{"formula": "Ag5LaMg4", "sg": "P4/mmm, no. 123", "xc": "r2SCAN meta-GGA", "elastic stiffness C11 [GPa]": 77.6, "elastic stiffness C12 [GPa]": 56.0, "elastic stiffness C13 [GPa]": 56.9, "elastic stiffness C33 [GPa]": 95.5, "elastic stiffness C44 [GPa]": 39.5, "elastic stiffness C66 [GPa]": 51.8}
{"formula": "CaBi2O4", "sg": "C2/m", "xc": "LAK", "remark": "doubtful: it includes the strain energy of another functional's geometry", "formation enthalpy [eV/atom]": -1.9}
{"formula": "TeO2 (tellurium dioxide)", "sg": "P-1, no. 2", "case": "T = 300 K", "xc": "r2SCAN+rVV10", "phonon thermal conductivity along the a axis [W/m·K]": 1.8, "κ_lat (b axis) [W/m·K]": 3.0, "lattice thermal conductivity along the c axis [W/m·K]": 2.7, "experiment": "TeO2 (paratellurite, P41212): thermal conductivity = 3 W/(m K) (in the basal plane), thermal conductivity = 3 W/(m K) (single crystal)"}
{"formula": "RbGaTe2", "sg": "I-42d", "xc": "HSE06+D3", "formation enthalpy [eV/atom]": -0.8}
{"formula": "amorphous Si36.36N18.18O45.45", "case": "F in an interstitial position, mean across sites", "xc": "HSE06 hybrid DFT", "remark": "this method missed its lab check in oxides; a learned potential made the glass; HSE06 spreads holes too much in silica; only 3 of 6 sites gave a value", "ε_vert(0→-1) − E_VBM [eV]": 3.00, "vertical transition level (0 → -1), depth below the conduction band minimum [eV]": 2.45}
{"formula": "CaGaSiZn2", "sg": "I4mm, no. 107", "case": "cell parameters taken from SrZn2GaSi", "xc": "HSE06 hybrid DFT", "lowest optical-branch frequency at the BZ center (negative for an imaginary mode) [cm-1]": 79.64}
{"formula": "BaPtGe2", "sg": "Cmcm", "xc": "r2SCAN meta-GGA", "Ge 4p orbital occupancy per atom": 3.0, "barycentre of the filled part of the Ge 4p band referenced to the Fermi energy [eV]": -3.14}
{"formula": "V3MoO6", "sg": "R32", "case": "(10-17) surface", "xc": "r2SCAN+rVV10", "surface energy σ [J/m^2]": 2.0}
{"formula": "C12H12S4", "sg": "P21/c, no. 14", "xc": "r2SCAN+D3(BJ)", "lowest optical-branch frequency at the BZ center (negative for an imaginary mode) [cm-1]": 18.73}
{"formula": "CFeY2Zn", "sg": "P4/mmm, no. 123", "case": "+1.2% [110] uniaxial strain", "xc": "HSE06 hybrid DFT", "lowest optical-branch frequency at the BZ center (negative for an imaginary mode) [cm-1]": 60.52}
{"formula": "Mn3S12Sb4Sm2", "sg": "C2/m, no. 12", "xc": "vdW-DF3-opt2", "remark": "4f moments left out", "local spin moment on Mn [μB]": 3.99}
{"formula": "F15PrZr3", "sg": "R3m, no. 160", "xc": "HSE06 hybrid DFT", "remark": "4f levels left out", "calculated Eg (direct) [eV]": 8.35}
{"formula": "In2TeO6 (indium tellurate)", "sg": "P321, no. 150", "case": "missing O atom, at (x, y, z) = (0.13, 0.59, 0.27), Wyckoff 6g", "xc": "r2SCAN with HSE06 band edges", "remark": "further charges may be stable", "trap level Et − Ev (+/2+) [eV]": 2.00, "trap depth Ec − Et (+/2+) [eV]": 1.09, "trap level Et − Ev (0/+) [eV]": 2.19, "trap depth Ec − Et (0/+) [eV]": 0.89}
{"formula": "Ca2Mn2C3", "sg": "C2/m", "xc": "r2SCAN meta-GGA", "DOS(EF) [per eV per atom]": 0.34}
{"formula": "FeInNNi2", "sg": "P4/mmm, no. 123", "xc": "r2SCAN meta-GGA", "DOS(EF) [per eV per atom]": 0.20}
{"formula": "Ir5Nb3", "sg": "Amm2, no. 38", "xc": "r2SCAN meta-GGA", "formation enthalpy [eV/atom]": -0.6}
{"formula": "GeMn6V", "sg": "P4/mmm, no. 123", "xc": "r2SCAN meta-GGA", "vanadium 3d density of states at the Fermi energy per eV per vanadium atom": 0.47, "manganese 3d density of states at the Fermi energy per eV per manganese atom": 0.67, "germanium 4s density of states at the Fermi energy per eV per germanium atom": 0.032, "germanium 4p density of states at the Fermi energy per eV per germanium atom": 0.17}
{"formula": "CuInO6Te", "sg": "P42nm, no. 102", "xc": "r2SCAN meta-GGA", "mean Bader effective charge QB of Cu [e]": 1.53, "mean Bader effective charge QB of In [e]": 2.06, "mean Bader effective charge QB of Te [e]": 3.43, "mean Bader effective charge QB of O [e]": -1.17}
{"formula": "RuSnZr", "sg": "P4/nmm, no. 129", "xc": "r2SCAN meta-GGA", "interband part of Im ε(ω) at a photon energy of 3 eV": 17, "interband part of Im ε(ω) at a photon energy of 5 eV": 12}
{"formula": "As2CaFeLi", "sg": "Cccm, no. 66", "case": "double counting: fixed, bands: r2scan, kelvin: 600, wavelength: 5000", "xc": "r2SCAN+DMFT at 600 K with no U on the anions and a fixed double counting", "PM-phase bandgap Eg in the DMFT calculation of optical spectra [eV]": 0.0, "DMFT reflectance at 5000 nm [%]": 74, "DMFT absorption coefficient at 5000 nm [per μm]": 16.6, "DMFT optical spectral weight below 0.5 eV relative to band theory [%]": 101, "solar absorptance αs of a planar surface (DMFT) [%]": 56, "DMFT-calculated visible light transmission (VLT) through a 10 nm metal layer [%]": 43}
{"formula": "amorphous 79HfO2-15ZrO2-6BaO (mol%)", "xc": "r2SCAN+rVV10", "remark": "a learned potential made the glass; this method failed its lab check; its conductivities tend to be low", "AF thermal conductivity at 300 K [W/m·K]": 0.813, "coefficient of thermal diffusivity at 300 K [mm²/s]": 0.329}
{"formula": "BaNiSi3", "sg": "Cmcm, no. 63", "xc": "r2SCAN meta-GGA", "mean Ba Bader volume [Å^3]": 22.7, "mean Ni Bader volume [Å^3]": 15.7, "mean Si Bader volume [Å^3]": 18.2}
{"formula": "ErNiRu", "sg": "Imma, no. 74", "xc": "r2SCAN meta-GGA", "shear modulus [GPa]": 53, "Young's modulus E [GPa]": 144}
{"formula": "AgNCO", "sg": "Cmcm", "xc": "HSE06 hybrid DFT", "calculated minimum direct band gap [eV]": 3.469}
{"formula": "Sc2Si3Zn6", "sg": "P-62m, no. 189", "xc": "r2SCAN meta-GGA", "average imaginary part of the interband relative permittivity (800–2500 nm)": 27}
{"formula": "diamond(100)/TiSi2 interface", "xc": "r2SCAN meta-GGA", "interface energy E_int [J/m^2]": 3.58}
{"formula": "Cu2SbCl6", "sg": "C2", "xc": "r2SCAN+U+rVV10", "net spin moment [μ_B/atom]": 0.1}
{"formula": "Ag2Ba3Mg4", "sg": "C2/m, no. 12", "xc": "r2SCAN meta-GGA", "unscreened intraband plasma energy [eV]": 2.90, "smallest eigenvalue of the unscreened plasma frequency tensor [eV]": 2.38, "lowest bulk plasmon energy [eV]": 8.12, "−Re(ε)/Im(ε) at a wavelength of 633 nm": 0.91, "solar absorptance αs (opaque) [%]": 34, "fraction of daylight transmitted by a 10-nm-thick film [%]": 42}
{"formula": "zircon-type gadolinium vanadate", "xc": "DFT (PBEsol)", "effective mass of electrons [mₑ]": 1.03}
{"formula": "Cl4NpO2Tl2", "sg": "C2/m, no. 12", "xc": "r2SCAN+U", "formation enthalpy [eV/atom]": -1.8}
{"formula": "FeRu2V", "sg": "Fm-3m, no. 225", "xc": "r2SCAN meta-GGA", "volume dependence of the magnetic moment, ∂ln m/∂ln V": 0.40, "B [GPa]": 254}
{"formula": "B2MgRh2", "sg": "Fddd, no. 70", "xc": "r2SCAN meta-GGA", "volume-normalized absorption cross section of a small nanosphere in water (400–700 nm) [μm²/μm³]": 14, "volume-normalized absorption cross section of a small nanosphere in water (700–1350 nm) [μm²/μm³]": 5.6}